RPBE+SOC gives MgHgS₂ in P4̄m2, No. 115 (-3% [001] uniaxial strain, lateral dimensions fixed) a hole eff. mass (directional harmonic avg.) of 0.413 m₀.
r²SCAN gives Lu₂InGaO₆ in P6̄m2, No. 187 a hole eff. mass (directional harmonic avg.) of 1.150 m₀.
LAK gives SnGeSi₂O₈ in Immm, No. 71 (uniaxial strain ε = +1% along [100]) a hole eff. mass (directional harmonic avg.) of 1.379 m₀, an elastic strain energy of 1.127 meV atom⁻¹ and a uniaxial stress σ (positive in tension) of 4.243 GPa.
GGA-PBEsol predicts that 27R-carborundum (under biaxial strain of -1.2% in the (0001) plane) has a hole eff. mass (directional harmonic avg.) of 0.730 m₀, an elastic strain energy of 5.770 meV atom⁻¹ and a half-trace of the in-plane stress tensor (compression negative) of -7.531 GPa. Measurements on unstrained SiC (4H, P63mc) find a hole mass of 1 m_e (density-of-states).
r²SCAN predicts that half-Heusler ScNiSb has a hole eff. mass (directional harmonic avg.) of 0.319 m₀.
PBEsol+D3 predicts that Al3PAs2 in I-4m2 has a hole eff. mass (directional harmonic avg.) of 0.265 m₀.
GGA-PBEsol predicts that MgZnO₂ in P4/mmm, No. 123 has a hole eff. mass (directional harmonic avg.) of 0.741 m₀, a Hill-averaged shear modulus G_H of 96.02 GPa, a Young's modulus E in the Hill approximation of 243.2 GPa, an elastic tensor component C11 of 311.5 GPa and an elastic tensor component C12 of 85.47 GPa.
r²SCAN predicts that zincblende aluminium arsenide in F4̄3m, No. 216 (0.5 GPa) has a hole eff. mass (directional harmonic avg.) of 0.268 m₀.
r²SCAN predicts that Al₄AsP₃ in P4̄3m, No. 215 has a hole eff. mass (directional harmonic avg.) of 0.335 m₀ and a mixing enthalpy with respect to F4̄3m AlAs and F4̄3m AlP of 5.273 meV atom⁻¹.
GLLB-SC gives wurtzite magnesium selenide ((0001) biaxial strain, ε_∥ = +2%, ε_⊥ = 0) a hole eff. mass (directional harmonic avg.) of 0.607 m₀.
GFN1-xTB (tight binding) gives InB₃N₄ in P4̄3m, No. 215 a hole eff. mass (directional harmonic avg.) of 1.076 m₀, a Hill-averaged shear modulus G_H of 123.5 GPa, a Young's modulus E in the Hill approximation of 318.0 GPa, an elastic tensor component C11 of 382.0 GPa and an elastic tensor component C12 of 182.8 GPa.
GGA-PBEsol predicts that Hf₃TiO₈ in Amm2, No. 38 (remark: doubtful) has a hole eff. mass (directional harmonic avg.) of 1.542 m₀.
LDA predicts that hafnium orthosilicate in C2, No. 5 (remark: doubtful) has a hole eff. mass (directional harmonic avg.) of 2.059 m₀.
GGA-PBE gives TaSbO₅ in I4mm, No. 107 (remark: doubtful) a hole eff. mass (directional harmonic avg.) of 1.503 m₀.
MS2 predicts that Mg₂ZnO₃ in I4/mmm, No. 139 ((001) biaxial strain, ε_∥ = +2.25%, ε_⊥ = 0) has a hole eff. mass (directional harmonic avg.) of 0.875 m₀.
GGA-PBEsol predicts that CdZn₃O₄ in P4̄3m, No. 215 (lattice parameters set to MgZn₃O₄ values) (remark: doubtful: the gap is so narrow that the bands may be inverted) has a hole eff. mass (directional harmonic avg.) of 0.211 m₀.
GGA-PBE gives wurtzite cadmium(II) selenide in P6₃mc, No. 186 (under biaxial strain of +1.2% in the (0001) plane) a hole eff. mass (directional harmonic avg.) of 0.166 m₀, an elastic strain energy of 1.716 meV atom⁻¹ and a half-trace of the in-plane stress tensor (compression negative) of 0.906 GPa. Experiment gives unstrained CdSe (P63mc) a hole mass of 0.6 m_e.
GGA-PBEsol gives CaSc₂ZrO₆ in P4/mmm, No. 123 (remark: doubtful) a hole eff. mass (directional harmonic avg.) of 0.905 m₀.
rev-vdW-DF2 predicts that Al2NP in P-6m2 has a hole eff. mass (directional harmonic avg.) of 1.316 m₀.
PBE+SOC predicts that zinc(II) oxide in F4̄3m, No. 216 has a hole eff. mass (directional harmonic avg.) of 0.515 m₀. As measured, ZnO (P63mc) has a hole mass of 0.59 m_e (overall value).
r2SCAN+rVV10 predicts that lutetium orthotantalate in Pnc2, No. 30 (remark: doubtful: it relaxed to a cell whose proportions differ from the given one's by over 8%) has a hole eff. mass (directional harmonic avg.) of 5.914 m₀.
PBE+D3(BJ) gives AlB₂N₃ in I4̄m2, No. 119 (under biaxial strain of -0.8% in the (001) plane) (remark: doubtful) a hole eff. mass (directional harmonic avg.) of 0.795 m₀.
GGA-PBEsol predicts that Sc₂InAl₂N₅ in C2/m, No. 12 has a hole eff. mass (directional harmonic avg.) of 0.581 m₀.
GGA-PBEsol predicts that Pb3Se2Te in P-3m1 (remark: doubtful) has a hole eff. mass (directional harmonic avg.) of 0.102 m₀.